With hybrid DFT (HSE06), we obtain for nickel(II) bromate [Pa-3] (temperature: 300) (remark: without scattering by spins) a lattice thermal conductivity along the most conductive direction at room temperature from the Boltzmann transport equation with HSE06 of 1.78 W/mK, a mean lattice contribution to the thermal conductivity at room temperature with all elements monoisotopic (Boltzmann equation, HSE06) of 1.78 W/mK, a κ<sub>lat</sub> (a axis, 300 K, HSE06 BTE) of 1.78 W/mK, a HSE06 phonon thermal conductivity in the b direction at room temperature from Boltzmann transport theory of 1.78 W/mK and a HSE06 lattice thermal conductivity κ<sub>lat</sub> in the c direction at room temperature from the phonon Boltzmann equation of 1.78 W/mK.